First-principles data

AuBiOSe (space group P4/nmm, no. 129), same cell size and shape as AgBiOSe by r2SCAN+D3(BJ) (remark: without LO-TO splitting) => ω_max(Γ) 401 cm-1
KPtO6I (space group P312), +1.5% biaxial strain in the (11-20) plane, other dimensions held by DFT-r2SCAN (remark: without LO-TO splitting) => ω_max(Γ) 661 cm-1